Simulation summary

At the HSE06 hybrid DFT level, SiGe$_7$ (space group P$\bar{4}$m2, #115) shows a unit-cell volume of 180.4 Å³, a number of formula units Z of 1 and a volume per atom of 22.55 Å³. According to DFT (PBEsol), SrC$_2$ (strontium carbide) (space group C2/m, #12) has a unit-cell volume of 225.5 Å³ and a number of formula units Z of 4. According to PET-OMAD-S (machine-learned potential), YTi$_3$N$_4$ (yttrium titanium nitride) (space group Pm$\bar{3}$m, #221) has a unit-cell volume of 84.46 Å³, a number of atoms in the cell of 8 and a volume per atom of 10.56 Å³. At the DFT (PBEsol) level, arsenopyrite-type RuSbTe shows a unit-cell volume of 260.9 Å³ and a number of atoms in the cell of 12. At the r2SCAN+SOC level, BeZn$_3$SeTe$_3$ (space group Cm, #8) shows a unit-cell volume (16 atoms) of 409.3 Å³. At the N12 level, ZnTeO3 (space group Pnma) shows a unit-cell volume (20 atoms) of 238.9 Å³ and a volume per atom of 11.94 Å³. At the r2SCAN meta-GGA level, ArCsZnCl$_3$ (space group P$\bar{1}$, #2) shows a unit-cell volume (Z = 2) of 387.6 Å³. According to DFT (PBEsol), Au2CuIn (space group I-4m2) has a unit-cell volume (Z = 2) of 132.3 Å³ and a volume per atom of 16.54 Å³. According to r2SCAN meta-GGA, intermetallic SrCaRh$_2$Sn$_2$ (space group Imma, #74) has a unit-cell volume of 590.4 Å³ and a number of formula units Z of 4. At the PET-OMat-S (machine-learned potential) level, Bi$_2$FeAlO$_6$ (bismuth iron aluminum oxide) (space group P4/mmm, #123) shows a unit-cell volume of 110.9 Å³ and a number of formula units Z of 1. At the DFT (PBE) level, GeC (space group Pm, #6) shows a unit-cell volume (Z = 6) of 153.1 Å³. At the N12 level, Ti3NbC2N2 (space group R-3m) shows a unit-cell volume (hexagonal axes, 24 atoms) of 233.7 Å³. According to PBEsol+D3(BJ), CdHgSe$_2$ (cadmium mercury selenide) (space group R3m, #160) has a unit-cell volume (hexagonal axes) of 672.5 Å³ and a number of formula units Z of 6. According to HSE06 hybrid DFT, TaCuSi$_2$ (tantalum copper silicide) (space group P4/nmm, #129) has a unit-cell volume (Z = 2) of 111.3 Å³ and a volume per atom of 13.92 Å³. According to r2SCAN+rVV10, AgTe$_2$Se$_3$ (space group I4/mmm, #139) has a unit-cell volume (12 atoms) of 305.2 Å³ and a volume per atom of 25.43 Å³. At the r2SCAN+rVV10 level, BiAsSeTe$_2$ (space group R$\bar{3}$m, #166) shows a unit-cell volume (hexagonal axes) of 889.0 Å³, a number of formula units Z of 6 and a volume per atom of 29.63 Å³. At the DFT (PBEsol) level, Sr2ScIn3O8 (space group R-3m) shows a unit-cell volume (hexagonal axes, Z = 3) of 622.5 Å³. According to r2SCAN+rVV10, C$_2$H$_7$NS (space group Cc, #9) has a unit-cell volume of 409.2 Å³ and a number of formula units Z of 4. At the r2SCAN+rVV10 level, MgHfTe$_3$ (magnesium hafnium telluride) (space group Fddd, #70) shows a unit-cell volume (Z = 16) of 2361 Å³. At the r2SCAN meta-GGA level, intermetallic Zr$_2$Au$_3$Al$_2$ (space group C2/m, #12) shows a unit-cell volume of 254.2 Å³ and a number of atoms in the cell of 14. According to mBEEF, ZnAu2Sn (space group Fm-3m) has a unit-cell volume (Z = 4) of 293.7 Å³. According to PET-MAD-S 1.6 (machine-learned potential), ZrTaTi$_2$Si$_4$ (zirconium tantalum titanium silicide) (space group Fmmm, #69) has a unit-cell volume of 501.2 Å³ and a number of formula units Z of 4. According to r2SCAN meta-GGA, Al2AuZn3 (space group R-3m) has a unit-cell volume (hexagonal axes) of 287.3 Å³ and a number of formula units Z of 3. At the MACE-MPA-0+D3(BJ) (machine-learned potential) level, Ba3Lu4O9 (space group R32) shows a unit-cell volume (hexagonal axes, 48 atoms) of 771.6 Å³. At the HISS level, intermetallic Ca$_2$Pd$_6$Ga (space group C2/m, #12) shows a unit-cell volume of 328.4 Å³ and a number of formula units Z of 2. At the rev-vdW-DF2 level, Pb$_2$Si$_6$C$_5$Ge$_3$ (space group P3m1, #156) shows a unit-cell volume of 254.8 Å³ and a number of formula units Z of 1. At the MACE-MPA-0 (machine-learned potential) level, MnAsS (space group Pnma) (remark: not the ground state) shows a unit-cell volume of 249.6 Å³, a number of formula units Z of 4 and a volume per atom of 20.80 Å³. At the PET-OMAD-S (machine-learned potential) level, Si$_2$CGe (space group P3m1, #156) shows a unit-cell volume of 179.6 Å³, a number of formula units Z of 3 and a volume per atom of 14.97 Å³. According to DFT-LDA, Li$_2$CuGe (lithium copper germanide) (space group F$\bar{4}$3m, #216) has a unit-cell volume (16 atoms) of 198.4 Å³. According to AM05, D022 WNi$_3$ has a unit-cell volume of 91.58 Å³ and a number of formula units Z of 2. At the r2SCAN+D4 level, Si$_2$Se$_3$Cl$_2$ (space group Imm2, #44) shows a unit-cell volume (14 atoms) of 376.2 Å³ and a volume per atom of 26.87 Å³. At the r2SCAN+rVV10 level, Rb$_2$Pb$_3$O$_7$ (rubidium lead oxide) (space group P31m, #157) shows a unit-cell volume of 212.0 Å³, a number of atoms in the cell of 12 and a volume per atom of 17.67 Å³.